Computed values

With r²SCAN, we obtain for triclinic CaBi2O4 (P1) a modulus of elasticity in shear of 17 GPa and a Young's modulus of 43 GPa.
With r2SCAN+rVV10, we obtain for monoclinic C10H10N2O4 (P21/c) a B/G ratio of 2.68, a longitudinal sound velocity of 3.46 km/s, a shear sound velocity of 1.73 km/s, an average sound velocity of 1.94 km/s, a Debye temperature of 269 K and a glass limit of κ_lat of 0.84 W m-1 K-1.
With r²SCAN, we obtain for orthorhombic ordered K0.75Li0.25Ge (Pnma) a heat of formation of -0.3 eV/atom.
With r²SCAN, we obtain for tetragonal Sr4GeP (P4/mmm) a Sr-4d N(E_F) per eV per Sr atom of 0.42, a Ge-4s N(E_F) per eV per Ge atom of 0.031, a Ge-4p N(E_F) per eV per Ge atom of 0.077 and a P-3p N(E_F) per eV per P atom of 0.033.
With r2SCAN+rVV10, we obtain for monoclinic Ac4Bi2N2S (C2/m) a V_zz at the Bi nucleus of 109 ×10²¹ V/m², an EFG asymmetry (Bi) of 0.04, a modulus of the bismuth nuclear quadrupole coupling e²Qq/h of 1115 MHz, a maximum bismuth nuclear quadrupole resonance (NQR) frequency of 186 MHz, a V_zz at the N nucleus of -1.53 ×10²¹ V/m² and an EFG asymmetry (N) of 0.65.
Calculations on antisite arsenic on the phosphorus sublattice in monoclinic ordered ZnGeAs0.5P1.5 (C2) (Wyckoff 4c, x = 0.25, y = 0.26, z = 0.74, in the chemical potential limit that most favors the defect) with r2SCAN with HSE06 band edges yield a defect formation energy with E_F halfway between the VBM and CBM of 0.04 eV.
Calculations on orthorhombic Y5BiSb4 (Immm) with r2SCAN+rVV10 yield an optical reflectivity R at 450 nm of 39 %, an optical reflectivity R at 550 nm of 39 %, an optical reflectivity R at 633 nm of 40 % and an optical reflectivity R at 650 nm of 40 %.
With HSE06, we obtain for the orthorhombic La3Pd2Au3 (010) surface (Cmcm) (film thickness 10.5 Å) an electronic DOS in a window of about ±0.2 eV centered on the Fermi energy of 0.625 states/eV per atom.
Calculations on orthorhombic MgMnVO4 (C2221) with r2SCAN+U shifted to the HSE06 gap yield a RI at 589 nm (along a) of 2.52, a real part of the refractive index for E ∥ b at 589 nm of 2.20 and a n_c(589 nm) of 2.14.
With r²SCAN, we obtain for Sr4Pt3P (Pmm2) a modulus of elasticity in shear of 25.9 GPa, a Young's modulus of 66.4 GPa, a ν of 0.28, a crystallographic density D_x of 7.48 g cm⁻³, an incompressibility K of 50.4 GPa and a universal anisotropy index A^U of 0.26.
With r2SCAN+rVV10, we obtain for monoclinic Y6GeAs2Te3 (C2/m) an interband contribution to ε_2 at 0.5 eV of 0.53, an interband contribution to ε_2 at 0.75 eV of 0.32, an interband contribution to ε_2 at 1 eV of 0.43, an interband contribution to ε_2 at 1.25 eV of 2.1, an interband contribution to ε_2 at 1.5 eV of 2.5 and an interband contribution to ε_2 at 2 eV of 7.6.
With r2SCAN+rVV10, we obtain for amorphous As24Sb7S69 (remark: a learned potential made the glass; its conductivities tend to be high) a 300 K min. thermal conductivity (Cahill-Pohl) of 0.33 W m-1 K-1, a κ_min (Cahill-Pohl, high-T limit) of 0.33 W m-1 K-1, a speed of sound (longitudinal) of 2.60 km/s and a transverse sound velocity of 1.38 km/s.
With r²SCAN, we obtain for AlHf4N4 (I4/m) (remark: without LO-TO splitting) a maximum zone-center phonon frequency (no LO-TO splitting) of 551 cm-1.
Calculations on Ca4In5Sn2 (P2/m) with r²SCAN yield a D(E_F) with spin-orbit interaction of 0.50 per eV per atom.
Calculations on hexagonal La3Mg2Pt3 (P63/mcm) with r²SCAN yield a DOS(E_F) of 0.69 per eV per atom.
Calculations on orthorhombic ordered Sn0.5Si0.5O2 (Cmmm) (+3% equibiaxial strain in (010), other strain components zero) with DD-RSH-CAM yield a computed minimum direct band gap of 4.490 eV.
Calculations on monoclinic ordered Ta0.5Nb0.5PtPd4 (C2/m) (+4.5% [100] uniaxial strain, lateral dimensions fixed) with r²SCAN yield a frequency of the lowest Γ-point optical mode (negative values denote imaginary frequencies) of 26.85 cm-1.
Calculations on orthorhombic C4H11ClSi (Pna21) with r2SCAN+rVV10 yield a stiffness coefficient c11 of 13.3 GPa, a stiffness coefficient c12 of 5.1 GPa, a stiffness coefficient c13 of 6.8 GPa, a stiffness coefficient c22 of 12.3 GPa, a stiffness coefficient c23 of 4.6 GPa and a stiffness coefficient c33 of 15.6 GPa.
With PBEsol, we obtain for monoclinic Pd4BiP (Cm) a heat of formation of -0.3 eV/atom.
Calculations on rhombohedral AuSbSe2 (R-3m) with LAK yield a mean atomic volume of 25 Å³/atom.
Calculations on the monoclinic Bi2O(SeO4)2 (201) surface (C2/m) with r²SCAN yield an E_surf of 0.3 J/m².
With r²SCAN, we obtain for monoclinic MgIrGa3 (P21/m) an electron occupation of the 5d subshell per iridium atom of 8.2, an iridium 5d band centre (filled states only, Fermi level at zero) of -3.13 eV, an electron occupation of the 4s subshell per gallium atom of 1.1, a gallium 4s band centre (filled states only, Fermi level at zero) of -6.63 eV, an electron occupation of the 4p subshell per gallium atom of 2.2 and a gallium 4p band centre (filled states only, Fermi level at zero) of -4.03 eV.
With LDA, we obtain for hexagonal ThRhSn (P-62m) a mean atomic volume of 21 Å³/atom.
With r²SCAN, we obtain for orthorhombic CuAuIn2S4 (Fmm2) (T = 300 K) a cubic anharmonic force as a percentage of the harmonic force at classical thermal displacements of 23, a four-phonon percentage of the total scattering rate of heat-carrying phonons of 11 and a percentage of lattice thermal conductivity from wave-like tunnelling of 4.
Calculations on Rb5PdPoO2 (P4/mmm) with r2SCAN+rVV10 shifted to the HSE06 gap yield a refractive index for 589 nm light polarised normal to the c axis of 1.93 and a n_c(589 nm) of 2.10.
With r2SCAN with HSE06 band edges, we obtain for Mg on Ga's site in Y3GaS6 (Cmc21) (in the growth that favours it most) an energy of formation for net charge +1 with the electron chemical potential at the VBM of 1.30 eV and an energy of formation for net charge -1 with the electron chemical potential at the VBM of 1.87 eV.
Calculations on trigonal Sr3Al3NbSi2O14 (P321) with r²SCAN yield a stiffness coefficient c11 of 165 GPa, a stiffness coefficient c12 of 65.1 GPa, a stiffness coefficient c13 of 75.8 GPa, a stiffness coefficient c33 of 207 GPa, a stiffness coefficient c44 of 63.7 GPa and a stiffness coefficient c14 of -4.7 GPa.
Calculations on orthorhombic Al2SnSi2 (Pmma) with r²SCAN yield a heat of formation of 0.1 eV/atom.
With r2SCAN+rVV10, we obtain for a trigonal MgBr2 (0001)/rhombohedral NaInS2 (10-11) junction a separation work of 0.181 J/m², a minimum interfacial distance of 2.96 Å and a dipole-induced potential shift at the interface of 0.0402 eV.
With r²SCAN, we obtain for monoclinic Ag2Zn3Al2 (C2/m) an interband contribution to ε_2 at 0.5 eV of 81, an interband contribution to ε_2 at 0.75 eV of 53, an interband contribution to ε_2 at 1 eV of 50, an interband contribution to ε_2 at 1.25 eV of 49, an interband contribution to ε_2 at 1.5 eV of 40 and an interband contribution to ε_2 at 2 eV of 28.
With r²SCAN, we obtain for La36W5O66(SO6) (P-1) a net spin moment of 0.0 Bohr magnetons per atom.
With r2SCAN with HSE06 band edges, we obtain for interstitial Lu in LaLuO3 (Pnma) (in the growth that favours it most) an energy of formation for net charge +3 with the electron chemical potential at the VBM of -7.19 eV, an energy of formation for net charge +2 with the electron chemical potential at the VBM of -2.71 eV, an energy of formation for net charge +1 with the electron chemical potential at the VBM of 2.00 eV, an energy of formation for net charge 0 with the electron chemical potential at the VBM of 7.05 eV and an energy of formation for net charge -1 with the electron chemical potential at the VBM of 12.16 eV.